Simulation summary

orthorhombic SrGePN$_3$ (Cmc2$_1$, #36) was studied in DFT (r2SCAN), where its volume of the conventional unit cell equals 362.2 Å³ and its number of atoms in the cell equals 24.
orthorhombic MnPO$_4$ (Pnma, #62) was studied in r²SCAN+U, where its unit cell volume (24 atoms) equals 264.5 Å³.
orthorhombic AgTe$_5$ (Cmcm, #63) was studied in DFT (r2SCAN), where its unit cell volume equals 719.0 Å³ and its number of formula units Z equals 4.
Within DFT (PBE), rhombohedral ErPt$_2$Al (R-3m, #166) is found to have a unit cell volume (hexagonal axes) of 645.5 Å³ and a number of atoms in the cell of 36.
Within PET-OMat-S (machine-learned potential), rhombohedral Al$_4$ZrTi$_2$O$_{12}$ (R-3, #148) is found to have a volume of the conventional unit cell (hexagonal axes) of 571.1 Å³ and a number of formula units Z of 3.
Within SevenNet-l3i5 (machine-learned potential), rhombohedral MgIn$_2$GeO$_6$ (R-3, #148) is found to have a unit cell volume (hexagonal axes, 30 atoms) of 343.8 Å³.
Within DFT (r2SCAN), rhombohedral Sc$_3$ZrCo$_8$ (R3m, #160) is found to have a unit cell volume (hexagonal axes, Z = 3) of 493.2 Å³.
γ-InSe was studied in DFT (LDA), where its unit cell volume (hexagonal axes) equals 330.7 Å³ and its number of atoms in the cell equals 12.
Within DFT (LDA), 3R-TaS$_2$ is found to have a volume of the conventional unit cell (hexagonal axes) of 161.8 Å³ and a number of formula units Z of 3.
Within DFT (r2SCAN), monoclinic La$_8$IrZn$_2$ (C2/m, #12) is found to have a unit cell volume (22 atoms) of 671.9 Å³.
CsAgTeS3 (P21/c) was studied in DFT (PBEsol), where its unit cell volume equals 679.6 Å³ and its number of atoms in the cell equals 24.
rhombohedral Zr$_3$Cu$_2$P$_4$ (R-3m, #166) was studied in DFT (r2SCAN), where its unit-cell volume (hexagonal axes, Z = 3) equals 453.6 Å³.
rhombohedral AgBiO$_2$ (R-3m, #166) was studied in MACE-MPA-0 (machine-learned potential), where its conventional cell volume (hexagonal axes) equals 190.8 Å³ and its number of atoms in the cell equals 12.
Within DFT (r2SCAN), orthorhombic K$_2$PtBiAs (Amm2, #38) is found to have a unit-cell volume (Z = 4) of 631.4 Å³.
NaCu3HfSe4 (P-43m) was studied in hybrid DFT (HSE06), where its cell volume V equals 218.1 Å³, its number of atoms in the cell equals 9 and its volume per atom equals 24.23 Å³.
Within r²SCAN+rVV10, orthorhombic PaOF$_3$ (Cmcm, #63) is found to have a conventional cell volume of 297.6 Å³ and a number of atoms in the cell of 20.